{"compound": "fluorite calcium difluoride", "system": "(La_Ca + V_Ca) complex", "method": "PBE0", "remark": "at or just beyond a band edge in HSE06", "(-1/-2) double acceptor level above the valence band [eV]": 9.90, "(-1/-2) double acceptor level below the conduction band [eV]": 0.32}
{"compound": "monoclinic Nb3CuO8", "space_group": "P21/c", "system": "substitutional Dy on the Cu site", "method": "r²SCAN with HSE06 band edges", "remark": "further charges may be stable; 4f levels left out", "(+2/+1) double donor level above the valence band [eV]": 1.47, "(+2/+1) double donor level below the conduction band [eV]": 0.31}
{"compound": "quartz (silicon(IV) oxide)", "space_group": "P3221", "system": "(V_O + V_O) complex", "method": "PBE0", "remark": "v_O–v_O(+2) may not be converged", "(+2/0) transition level above the valence band [eV]": 3.22}
{"compound": "α-aluminium oxide", "system": "(Ge_Al + N_O) complex", "method": "PBE0", "remark": "Ge_Al–N_O(+4) may not be converged", "(+4/+2) transition level above the valence band [eV]": 0.90}
{"compound": "HfZrO4 (hafnium zirconate)", "space_group": "Pc", "system": "(Al_Hf + Sr_Hf) complex, long-range-ordered alloy", "method": "r2SCAN", "remark": "the host may rearrange around Al_Hf–Sr_Hf(-1)", "(-1/-3) transition level above the valence band [eV]": 1.03}
{"compound": "Na3Tm2InSe6", "space_group": "C2/m", "system": "V_Se, Wyckoff 8j, x = 0.24, y = 0.34, z = 0.73", "method": "r²SCAN+rVV10 with HSE06 band edges", "remark": "further charges may be stable; 4f levels left out", "(+2/0) transition level above the valence band [eV]": 1.27, "(+2/0) transition level below the conduction band [eV]": 0.93}
{"compound": "LiCaYBr6", "space_group": "P-31c", "system": "O on Br's site", "method": "HSE06", "(+1/-1) transition level above the valence band [eV]": 0.94, "(+1/-1) transition level below the conduction band [eV]": 4.28}
{"compound": "Ti2SnO6", "space_group": "P-31m", "system": "O_i", "method": "r²SCAN with HSE06 band edges", "remark": "further charges may be stable", "(+2/0) transition level above the valence band [eV]": 1.31, "(+2/0) transition level below the conduction band [eV]": 2.16, "(0/-2) transition level above the valence band [eV]": 2.69, "(0/-2) transition level below the conduction band [eV]": 0.78}
{"compound": "wurtzite aluminium nitride", "space_group": "P63mc", "system": "Mn_Al", "method": "HSE06", "(+2/+1) double donor level above the valence band [eV]": 0.71, "(+2/+1) double donor level below the conduction band [eV]": 4.89, "(+1/0) donor level above the valence band [eV]": 1.32, "(+1/0) donor level below the conduction band [eV]": 4.28, "(0/-1) acceptor level above the valence band [eV]": 2.30, "(0/-1) acceptor level below the conduction band [eV]": 3.30, "experimental value": "AlN (P63mc): defect level above the valence band = 2.6 eV (for Mn, deep acceptor, photoionization absorption bands)"}
{"compound": "RbSmO2", "space_group": "R-3m", "system": "Rb_Sm", "method": "HSE06", "remark": "further charges may be stable; 4f levels left out", "(-1/-2) double acceptor level above the valence band [eV]": 1.14, "(-1/-2) double acceptor level below the conduction band [eV]": 3.79}
{"compound": "RuAsSe", "space_group": "P21", "system": "V_Ru, 2a position with (x, y, z) = (0.22, 0.5, 0.96)", "method": "HSE06", "(0/-1) acceptor level above the valence band [eV]": 0.73, "(0/-1) acceptor level below the conduction band [eV]": 0.96, "(-1/-2) double acceptor level above the valence band [eV]": 0.86, "(-1/-2) double acceptor level below the conduction band [eV]": 0.83}
{"compound": "La2MgNiO6", "space_group": "R-3", "system": "Ca_La", "method": "HSE06", "(+1/-1) transition level above the valence band [eV]": 0.48, "(+1/-1) transition level below the conduction band [eV]": 2.20}
{"compound": "brownmillerite Sr2In2O5", "space_group": "Ima2", "system": "Sn_In, 4a position with (x, y, z) = (0, 0, 0.49)", "method": "DD-RSH-CAM", "(+1/0) donor level above the valence band [eV]": 3.53, "(+1/0) donor level below the conduction band [eV]": 0.03}
{"compound": "sanbornite (barium disilicate)", "system": "Cl_O, crystallographic site 8d, x/a = 0.09, y/b = 0.04, z/c = 0.76", "method": "r²SCAN with HSE06 band edges", "(+1/-1) transition level above the valence band [eV]": 4.87, "(+1/-1) transition level below the conduction band [eV]": 1.74}
{"compound": "rutile germanium oxide", "system": "(Ga_Ge + N_O) complex", "method": "r2SCAN", "remark": "Ga_Ge–N_O(+4) may not be converged; Ga_Ge–N_O(+3) has rearranged away from the named sites", "(+4/+3) transition level above the valence band [eV]": -0.13}
{"compound": "Ge2SeS", "space_group": "P21/m", "system": "F_Se", "method": "HSE06", "(+1/-1) transition level above the valence band [eV]": 1.05, "(+1/-1) transition level below the conduction band [eV]": 0.50}